Computed values

Sc2Si2N4Se (space group P2_1/c); r2SCAN+rVV10; magnetic moment per atom: 0.0 Bohr magnetons per atom